DFT results

Cs3Ho3NpS8 (R-3m) was studied in r2SCAN+rVV10 (remark: 4f levels left out), where its E_above_hull equals 0.0 meV atom⁻¹, its density equals 5.11 g/cc and its total magnetic moment without the 4f contribution equals 3 μB per formula unit. Within r2SCAN + spin-orbit coupling, electron carriers in GaAl2As3 (Cc) is found to have a peak τ-scaled power factor σS²/τ at 300 K under the constraint abs(S) ≥ 100 μV K⁻¹ of 10 ×10¹⁰ W/(m K² s) and a peak τ-scaled power factor σS²/τ at 600 K under the constraint abs(S) ≥ 100 μV K⁻¹ of 45 ×10¹⁰ W/(m K² s).